Within r²SCAN+rVV10, Na3YPa2Te6 (space group C2/m) is found to have a unit cell volume of 750.5 Å³ and a number of formula units Z of 2. Within r²SCAN+rVV10, Ta8NiSe (space group P4/nmm) is found to have a unit cell volume of 349.2 Å³, a number of atoms in the cell of 20 and a volume per atom of 17.46 Å³. Within PBE, matlockite-type PbFBr is found to have a unit cell volume of 142.3 Å³ and a number of formula units Z of 2. Within PBEsol, Mg6CuGa (space group Amm2) is found to have a unit cell volume (Z = 2) of 309.8 Å³ and a volume per atom of 19.36 Å³. Within r2SCAN, Al4BAs5 (space group R3m) is found to have a unit cell volume (hexagonal axes) of 634.2 Å³ and a number of atoms in the cell of 30. Fe4BeP (space group I422) was studied in r2SCAN, where its unit cell volume equals 127.4 Å³, its number of atoms in the cell equals 12 and its volume per atom equals 10.62 Å³. SrRuO4F (space group C2/m) was studied in r2SCAN, where its unit cell volume (28 atoms) equals 530.6 Å³. Within GFN1-xTB (tight binding), CoPtNi2Si4 (space group Pm) (remark: doubtful: it relaxed to a cell whose proportions differ from the given one's by over 8%) is found to have a unit cell volume of 111.8 Å³ and a number of formula units Z of 1. Mo2RuNiSi2 (space group F-43m) was studied in r2SCAN, where its unit cell volume (96 atoms) equals 1470 Å³ and its volume per atom equals 15.31 Å³. Within PET-OMAD-S (machine-learned potential), GaAlBN3 (space group P3m1) is found to have a unit cell volume (12 atoms) of 111.2 Å³. Within GFN1-xTB (tight binding), InGa3P4 (space group R3m) is found to have a unit cell volume (hexagonal axes) of 555.6 Å³ and a number of atoms in the cell of 24. ordered Al0.8Ga0.2 (space group I4/m) was studied in mBEEF, where its unit cell volume equals 163.2 Å³, its number of atoms in the cell equals 10 and its volume per atom equals 16.32 Å³.